Simulation summary

Lu3As2Bi (space group P-3m1) | PBEsol | elastic stiffness coefficient c33 123.8 GPa | elastic stiffness coefficient c44 66.09 GPa | Poisson's ratio (Voigt–Reuss–Hill average) 0.253 | v_L (polycrystal) 3.702 km s⁻¹ | S-wave velocity of the polycrystalline material 2.130 km s⁻¹ | Debye characteristic temperature from elastic data 243.8 K
Ti2WMo3C6 (space group P-3m1) | PBEsol | elastic stiffness coefficient c33 500.2 GPa | elastic stiffness coefficient c44 217.5 GPa | Poisson's ratio (Voigt–Reuss–Hill average) 0.278 | v_L (polycrystal) 8.009 km s⁻¹ | S-wave velocity of the polycrystalline material 4.444 km s⁻¹ | Debye characteristic temperature from elastic data 683.0 K
B2 thallous bromide | PBE0 | elastic stiffness coefficient c33 38.2 GPa | elastic stiffness coefficient c44 6.3 GPa | elastic stiffness coefficient c66 6.3 GPa [experimental value: C44 7.54 GPa (cubic, single crystal, 298 K)]
szomolnokite (FeSO4·H2O) | PBE | elastic stiffness coefficient c33 62.4 GPa | elastic stiffness coefficient c44 22.4 GPa | elastic stiffness coefficient c66 29.4 GPa
euclase (BeAlSiO5H) | B3LYP | elastic stiffness coefficient c33 318 GPa | elastic stiffness coefficient c44 108 GPa | elastic stiffness coefficient c66 81.0 GPa
orthorhombic beryllium silicon nitride | rVV10 | elastic stiffness coefficient c33 503 GPa | elastic stiffness coefficient c44 156 GPa | elastic stiffness coefficient c66 183 GPa
Cd2SeTe (space group P3m1) | SG4 | elastic stiffness coefficient c33 72.94 GPa | elastic stiffness coefficient c44 11.21 GPa | Poisson's ratio (Voigt–Reuss–Hill average) 0.366 | v_L (polycrystal) 3.314 km s⁻¹ | S-wave velocity of the polycrystalline material 1.525 km s⁻¹ | Debye characteristic temperature from elastic data 162.5 K
InPd2Ti (space group P6_3/mmc) | PBEsol | elastic stiffness coefficient c33 250.0 GPa | elastic stiffness coefficient c44 32.22 GPa | Poisson's ratio (Voigt–Reuss–Hill average) 0.364 | v_L (polycrystal) 4.805 km s⁻¹ | S-wave velocity of the polycrystalline material 2.223 km s⁻¹ | Debye characteristic temperature from elastic data 290.2 K
Pt3ZnY2 (space group R-3m) | r²SCAN | elastic stiffness coefficient c33 258.7 GPa | elastic stiffness coefficient c44 33.02 GPa | Poisson's ratio (Voigt–Reuss–Hill average) 0.325 | v_L (polycrystal) 4.290 km s⁻¹ | S-wave velocity of the polycrystalline material 2.184 km s⁻¹ | Debye characteristic temperature from elastic data 276.1 K
ZrSc4N5 (space group I4/m), constrained to the Y4ZrN5 lattice | r²SCAN | elastic stiffness coefficient c33 141.5 GPa | elastic stiffness coefficient c44 144.9 GPa | Poisson's ratio (Voigt–Reuss–Hill average) 0.113 | v_L (polycrystal) 6.992 km s⁻¹ | S-wave velocity of the polycrystalline material 4.617 km s⁻¹ | Debye characteristic temperature from elastic data 624.3 K
Re2C (space group P6_3/mmc) | optB86b-vdW | elastic stiffness coefficient c33 958 GPa | elastic stiffness coefficient c44 258 GPa | elastic stiffness coefficient c66 254 GPa
LiNaSe (space group P4/nmm) | LDA | elastic stiffness coefficient c33 61.86 GPa | elastic stiffness coefficient c44 21.98 GPa | Poisson's ratio (Voigt–Reuss–Hill average) 0.239 | v_L (polycrystal) 4.512 km s⁻¹ | S-wave velocity of the polycrystalline material 2.641 km s⁻¹ | Debye characteristic temperature from elastic data 327.9 K
rock-salt RbF (space group Fm-3m) | revPBE+D3 | elastic stiffness coefficient c33 49.4 GPa | elastic stiffness coefficient c44 9.6 GPa | elastic stiffness coefficient c66 9.6 GPa [experimental value: C44 9.65 GPa]
caesium dihydrogen phosphate (space group P2_1/m) | HSE06 | elastic stiffness coefficient c33 30.9 GPa | elastic stiffness coefficient c44 10.0 GPa | elastic stiffness coefficient c66 5.6 GPa
potassium lead chloride (space group P2_1/c) | PBE0 (remark: it relaxed far from the starting structure) | elastic stiffness coefficient c33 36.9 GPa | elastic stiffness coefficient c44 11.1 GPa | elastic stiffness coefficient c66 12.5 GPa
Y-124 (space group Cmmm) | revTPSS | elastic stiffness coefficient c33 201 GPa | elastic stiffness coefficient c44 19.4 GPa | elastic stiffness coefficient c66 57.5 GPa